## rhombohedral CsPaN2 (R-3m, No. 166)
r2SCAN results
volume of the conventional unit cell (hexagonal axes, Z = 3): 241.8 Å³

## DySbI6 (C2)
r2SCAN+rVV10 results
volume of the conventional unit cell: 672.0 Å³
number of atoms in the cell: 16

## ScCuAl4Ge2 (R-3m)
HISS results
volume of the conventional unit cell (hexagonal axes): 425.7 Å³
number of formula units Z: 3
volume per atom: 17.74 Å³

## tetragonal SrCuIn3 (I4mm, No. 107)
HSE06 results
volume of the conventional unit cell: 252.5 Å³
number of atoms in the cell: 10